Simulation summary

crystal  symmetry  theory  result
AsBrHg3S4  #186  r2SCAN  centroid of the occupied S 3p PDOS (E_VBM = 0) -2.44 eV; Br 4p orbital occupancy per atom 5.7; centroid of the occupied Br 4p PDOS (E_VBM = 0) -1.53 eV
AgBiPdSe3  #19  r²SCAN+rVV10  centroid of the occupied Pd 4d PDOS (E_VBM = 0) -2.80 eV; Se 4p orbital occupancy per atom 4.5; centroid of the occupied Se 4p PDOS (E_VBM = 0) -2.90 eV